DFT results

We ran r²SCAN+rVV10 on monoclinic RuVTe₃ (P2₁/m) and found that its energy barrier for interlayer sliding is 4.39 meV/Å² and its barrier height for layer gliding (at the higher-barrier gap where there are two) is 4.39 meV/Å².
We ran r²SCAN+rVV10 on GdHI2 (P63/mmc) and found that its energy barrier for interlayer sliding is 1.15 meV/Å².
We ran optB86b-vdW on rhombohedral La₂N (R3̄m) and found that its energy barrier for interlayer sliding is 0.36 meV/Å² and its barrier height for layer gliding (at the higher-barrier gap where there are two) is 0.36 meV/Å².
When rhombohedral lithium monoboride (R3̄m) is calculated with r²SCAN+D4, the energy barrier for interlayer sliding is 1.28 meV/Å² and the barrier height for layer gliding (at the higher-barrier gap where there are two) is 1.28 meV/Å².
We ran r²SCAN+rVV10 on rhombohedral In₃Se₄ (R3̄m) and found that its energy barrier for interlayer sliding is 1.66 meV/Å² and its barrier height for layer gliding (at the higher-barrier gap where there are two) is 1.66 meV/Å².